First-principles data

* 1L α-In2Se3 (octahedral indium down) on a Nb2CS2 electrode: r2SCAN+rVV10 with HSE06 band edges (remark: this method failed a lab check: a barrier's change between two contacts, against spectra) n-type SBH 0.400 eV, p-type SBH 1.14 eV
* hexagonal Zr5Al3C(0001)/cubic gallium antimonide (111)A Schottky contact: r2SCAN+rVV10 with HSE06 band edges (remark: this method failed a lab check: a barrier's change between two metals on one substrate) n-type SBH 0.33 eV, p-type SBH 0.29 eV
* Er3Si5 on Si(001), with segregated Ir: r2SCAN with HSE06 band edges (remark: this method failed its lab check; 4f levels left out) n-type SBH 0.18 eV, p-type SBH 0.94 eV
* Fm-3m Cu(110) on I-42d CuBSe2(110): r2SCAN+rVV10 with HSE06 band edges (remark: this method failed a lab check: a barrier's change between two metals on one substrate) n-type SBH 1.64 eV, p-type SBH 0.71 eV
* rhodium silicide/diamond(001) Schottky contact: r2SCAN with HSE06 band edges (remark: this method failed its lab check) n-type SBH 4.59 eV, p-type SBH 0.70 eV
* Er3Si5/InGaAs2(110) Schottky contact: r2SCAN with HSE06 band edges (remark: this method failed a lab check: a barrier's change between two contacts on one III–V crystal; this method failed a lab check: a barrier's change between two nitrides or other such compounds on Si or Ge; 4f levels left out) n-type SBH -0.273 eV, p-type SBH 0.792 eV
* LaPt5/4H-SiC(000-1) Schottky contact: r2SCAN with HSE06 band edges (remark: this method failed its lab check) n-type SBH 1.22 eV, p-type SBH 1.92 eV
* scandium trialuminide (111)–alumina(100) (β-gallia type) interface: r2SCAN+rVV10 with HSE06 band edges n-type SBH 2.69 eV
* 1L tungsten diselenide on a gallium(010) electrode: r2SCAN+rVV10 with HSE06 band edges (remark: this method failed a lab check: a barrier's change between two contacts, against spectra) n-type SBH 0.817 eV, p-type SBH 0.932 eV
* tetragonal zirconium dihydride (101)/tetragonal germanium dioxide (100) Schottky contact: r2SCAN+rVV10 with HSE06 band edges (remark: this method failed a lab check: a barrier's change between two metals on one substrate) n-type SBH -0.09 eV, p-type SBH 3.84 eV
* rhombohedral antimony(0001)/cubic Sc4C3(110) Schottky contact: r2SCAN+rVV10 with HSE06 band edges (remark: this method failed a lab check: a barrier's change between two metals on one substrate) n-type SBH 1.08 eV, p-type SBH -0.11 eV
* tungsten digermanide/AlGaN2(0001) Schottky contact: r2SCAN with HSE06 band edges (remark: this method failed its lab check) n-type SBH 1.46 eV, p-type SBH 2.73 eV
* Be_Ga substitutional defect at the interface between Au(001) and GaAs(001), areal density 1.56 × 10¹⁴ cm⁻²: r2SCAN (remark: a nearly equal site gives another shift; an idealized interface; this method failed its lab check on Si and Ge) electron Schottky barrier height 0.88 eV, ΦBp 0.08 eV
* VNi2/AlGaN2(10-10) Schottky contact: r2SCAN with HSE06 band edges (remark: this method failed its lab check) n-type SBH 1.66 eV, p-type SBH 2.52 eV
* NiSi2/Si interface with NiSi2(110) ∥ Si(110): r2SCAN (remark: an idealized interface; this method failed its lab check) electron Schottky barrier height 0.33 eV, ΦBp 0.45 eV
* Nb4N5 on GaN(0001): r2SCAN with HSE06 band edges (remark: this method failed its lab check) n-type SBH 0.79 eV, p-type SBH 2.37 eV
* a-Y0.9Nb0.1O1.6/1L tungsten diselenide interface: r2SCAN with hybrid band edges (remark: a learned potential made the glass; this method failed its lab check) electron barrier height 2.531 eV, hole barrier height 1.403 eV
* trigonal tantalum hemicarbide (01-11)/silica(100) (I-42d) Schottky contact: r2SCAN+rVV10 with HSE06 band edges (remark: this method failed a lab check: a barrier's change between two metals on one substrate) n-type SBH 2.95 eV, p-type SBH 4.87 eV
* hafnium(0001)–hafnium oxide (001) (tetragonal zirconia type) interface: r2SCAN+rVV10 with HSE06 band edges n-type SBH 1.53 eV; vs experiment: Hf on HfO2: Schottky barrier for electrons = 2.15 eV (passive or anodic film on its parent metal, in electrolyte, internal photoemission)
* iridium/AlGaAs2(110) Schottky contact: r2SCAN with HSE06 band edges (remark: this method failed a lab check: a barrier's change between two contacts on one III–V crystal; this method failed a lab check: a barrier's change between two nitrides or other such compounds on Si or Ge) n-type SBH 0.75 eV, p-type SBH 0.99 eV
* orthorhombic zirconium digermanide (010)/tetragonal NbBO4(110) Schottky contact: r2SCAN+rVV10 with HSE06 band edges (remark: this method failed a lab check: a barrier's change between two metals on one substrate) n-type SBH 0.44 eV, p-type SBH 3.86 eV
* Sn(100) on Li2O(111) (antifluorite structure): r2SCAN+rVV10 with HSE06 band edges n-type SBH 5.09 eV
* Be5Au/Ga2AsSb(001) Schottky contact: r2SCAN with HSE06 band edges (remark: this method failed its lab check) n-type SBH -0.09 eV, p-type SBH 0.50 eV
* cubic praseodymium dihydride (111)/cubic copper tantalum telluride (110) Schottky contact: r2SCAN+rVV10 with HSE06 band edges (remark: this method failed a lab check: a barrier's change between two metals on one substrate; 4f levels left out) n-type SBH 0.491 eV, p-type SBH 1.14 eV
* Fe5Si3/β-Ga2O3(100) Schottky contact: r2SCAN with HSE06 band edges (remark: this method failed its lab check) n-type SBH 0.09 eV, p-type SBH 4.10 eV
* LaOs2 on AlN(0001): r2SCAN with HSE06 band edges (remark: this method failed its lab check) n-type SBH 2.92 eV, p-type SBH 2.69 eV
* NiZn on AlN(000-1): r2SCAN with HSE06 band edges (remark: this method failed its lab check) n-type SBH 3.51 eV, p-type SBH 2.10 eV
* Im-3m Nb(100) on Cmcm Al2TiO5(011): r2SCAN+rVV10 with HSE06 band edges (remark: this method failed a lab check: a barrier's change between two metals on one substrate) n-type SBH 0.485 eV, p-type SBH 4.24 eV
* TiPdGe/silicon(110) Schottky contact: r2SCAN with HSE06 band edges (remark: this method failed its lab check) n-type SBH 0.57 eV, p-type SBH 0.55 eV
* vanadium tetraphosphide/InAlAs2(110) Schottky contact: r2SCAN with HSE06 band edges (remark: this method failed its lab check) n-type SBH 0.64 eV, p-type SBH 0.72 eV
* C49-TiSi2/boron arsenide (001) Schottky contact: r2SCAN with HSE06 band edges (remark: this method failed a lab check: a barrier's change between two contacts on one III–V crystal; this method failed a lab check: a barrier's change between two nitrides or other such compounds on Si or Ge) n-type SBH 0.67 eV, p-type SBH 1.09 eV
* cubic holmium arsenide (100)/cubic scandium fluoride (110) Schottky contact, coincidence cell 2: r2SCAN+rVV10 with HSE06 band edges (remark: this method failed a lab check: a barrier's change between two metals on one substrate; 4f levels left out) n-type SBH 2.07 eV, p-type SBH 6.72 eV